DFT results

Within r2SCAN+rVV10, orthorhombic Cs₂AgHgBr₅ [Cmc2₁, #36] is found to have a formation energy of -1.18 eV per atom. monoclinic AuGeAs [C2, #5] (at 600 kelvin) was studied in r2SCAN meta-GGA, where its lattice thermal conductivity (a) equals 6.8 W/(m K), its lattice thermal conductivity (b) equals 11 W/(m K) and its lattice thermal conductivity (c) equals 11 W/(m K). Within HSE06 hybrid DFT, monoclinic Pb₄Sn₃S₆Se [Cm, #8] (remark: doubtful: the cell may not be fully relaxed) is found to have a lattice constant a of 14.07 Å, a lattice constant c of 12.63 Å, a shortest distance from Pb to its first shell of neighbours of 2.806 Å and a longest distance from Pb to its first shell of neighbours of 3.219 Å. rhombohedral GaAl₆N₃P₄ [R3m, #160] was studied in HSE06 hybrid DFT (remark: doubtful: the gap is so narrow that the bands may be inverted), where its hole mass (harmonic mean over directions) equals 0.410 m_e.